pyrite-type rhodium diselenide was studied in GGA-PBEsol, where its coherence length without defects equals 26 nm, its product of λ and the phonons' mean square energy equals 267 meV², its spread of the superconducting gap over the Fermi surface equals 73 %, its London penetration depth without defects equals 68 nm and its logarithmic mean energy of the phonons that couple equals 13.7 meV.